We ran rev-vdW-DF2 on Y2Sc2O [P4/mmm] and found that its unit cell volume (5 atoms) is 106.0 Å³ and its volume per atom is 21.20 Å³.

When ZnGa3 [P42/mnm] is calculated with r2SCAN meta-GGA, the cell volume V is 306.2 Å³ and the number of formula units Z is 4.